According to PBEsol, a (0001) film of NbCo3 (about 14 Å thick, with Rh for the outermost Co) (remark: doubtful: the result may have an error that comes from the set-up or the analysis) has a distance from a replaced site to the nearest atom of the rest of the film of 2.554 Å.